First-principles data

| crystal | space group | functional | electron density of states mass [m_e] | effective density of conduction states at 300 K [per cm³] | distance to the next conduction band [eV] | hole mass [m_e] | hole density of states mass [m_e] | effective density of valence states at 300 K [per cm³] |
|---|---|---|---|---|---|---|---|---|
| RaTa₂O₆ | Pbam | r2SCAN | 1.5 | 4.8e+19 | 0.18 | 2.3 | 3.0 | 1.3e+20 |